First-principles data

Formula; Space group; System; Method; Remark; Result
Y2ScPt9; P4/mmm, #123; -; r2SCAN meta-GGA; -; "colour CIELAB (L*) 81; colour CIELAB (a*) -4; colour CIELAB (b*) -5; colour CIELAB (C*) 7"
otavite (cadmium carbonate); -; external pressure of 6 GPa; HSE06 hybrid DFT; -; calculated smallest direct gap 5.556 eV
LiInW2O8 (lithium indium tungstate); C2/c, #15; at T = 300 K; r2SCAN meta-GGA; -; "frequency below which heat is carried in 100 nm grains (50%) 65 cm-1; frequency below which heat is carried in 100 nm grains (90%) 310 cm-1"
tetragonal AlInAs2(100) [zincblende (110)]/chalcopyrite CuAlTe2(110) heterointerface; -; -; r2SCAN+rVV10 with HSE06 band edges; not checked against measurements; "valence offset (film less substrate) -0.13 eV; conduction offset (film less substrate) -0.84 eV"
Sc6PtZn5; Cmmm, #65; -; r2SCAN meta-GGA; -; "absorption of a small sphere in water (400 to 700 nm) 20 μm²/μm³; absorption of a small sphere in water (700 to 1350 nm) 7.4 μm²/μm³"
BaPtTe; P6_3/mmc, #194; -; r2SCAN meta-GGA; -; "lattice constant a 4.664 Å; lattice constant c 9.295 Å; density 8.724 g/cm³; mean distance to the nearest neighbour 2.981 Å"
In2Al4As5P; P3m1; -; r2SCAN meta-GGA; -; formation energy -0.53 eV/atom
Co2O(SO4); C2/m, #12; -; r2SCAN meta-GGA; -; largest atomic moment 2.56 μB
CsCl-type ZrZn; -; -; r2SCAN meta-GGA; -; highest phonon energy 31 meV
LaZnGe; P6_3/mmc, #194; -; r2SCAN meta-GGA; -; "reflectance (450 nm) 44 %; reflectance (550 nm) 44 %; reflectance (633 nm) 53 %; reflectance (650 nm) 54 %"
amorphous Al2SiO5; -; H on O's site; HSE06 hybrid DFT; "this method failed its lab check; a learned potential made the glass; HSE06 spreads holes too much in silica; the carrier often lies away from the defect"; standard deviation over sites of the transition level above valence band (+1/-1) 0.29 eV
Hg2P2O7·2H2O; P-1; interstitial H; r2SCAN with HSE06 band edges; -; "transition level above valence band (+1/-1) 3.07 eV; transition level below conduction band (+1/-1) 0.71 eV"
Pt2CoAl4; P4/mmm, #123; -; HSE06 hybrid DFT; -; net magnetic moment 0.23 μB/atom
Sr4CrMoO8; C2/m, #12; -; r2SCAN+U; -; "quadrupole coupling size (Mo) 2.79 MHz; highest NQR line (Mo) 0.775 MHz"
α-TiPt; -; -; WC; -; "density of states within about 0.2 eV of the Fermi level 1.013 states/eV per atom; mean Fermi velocity 3.327 10⁵ m/s"
Ruddlesden-Popper Ba3Zr2S7; P4_2/mnm, #136; -; r2SCAN+rVV10; -; bulk modulus 66 GPa